DFT results

Q: What does DFT (r2SCAN) give for B6Mn2Sr [Immm, no. 71]?
A: The energy above hull is 83 meV/atom, the cohesive energy is 5.44 eV/atom, the states at Fermi level is 0.19 per eV per atom, the unenhanced Sommerfeld coefficient is 4.14 mJ/(mol K²) and the density is 5.03 g/cm³.